Crystal, Space group, Method, Result
TlYF6, P21/m, DFT-r2SCAN, unit cell volume 195.7 Å³; number of atoms in the cell 16
KMgI3, R-3, r²SCAN+rVV10, cell volume V (hexagonal axes) 1178 Å³; number of atoms in the cell 30